AsOF3 (arsenic oxytrifluoride) (P1) by r²SCAN+rVV10 => vibrational entropy (50 K) 13.5 J/(mol K), vibrational entropy (100 K) 35.0 J/(mol K), vibrational entropy (200 K) 75.0 J/(mol K), vibrational entropy (298 K) 108.5 J/(mol K), vibrational entropy (600 K) 181.0 J/(mol K), vibrational entropy (1000 K) 241.0 J/(mol K)
Sn3GeS4 (Pm) by r²SCAN+rVV10 => vibrational entropy (50 K) 46.4 J/(mol K), vibrational entropy (100 K) 116.8 J/(mol K), vibrational entropy (200 K) 224.8 J/(mol K), vibrational entropy (298 K) 298.4 J/(mol K), vibrational entropy (600 K) 433.6 J/(mol K), vibrational entropy (1000 K) 534.4 J/(mol K)
BaMgF4 (Cmc21) by r²SCAN => vibrational entropy (50 K) 15.0 J/(mol K), vibrational entropy (100 K) 46.8 J/(mol K), vibrational entropy (200 K) 109.2 J/(mol K), vibrational entropy (298 K) 157.2 J/(mol K), vibrational entropy (600 K) 253.8 J/(mol K), vibrational entropy (1000 K) 328.8 J/(mol K)
CrUSe3 (Pnma) by r²SCAN => vibrational entropy (50 K) 27.5 J/(mol K), vibrational entropy (100 K) 76.5 J/(mol K), vibrational entropy (200 K) 148.5 J/(mol K), vibrational entropy (298 K) 195.5 J/(mol K), vibrational entropy (600 K) 281.0 J/(mol K), vibrational entropy (1000 K) 344.0 J/(mol K)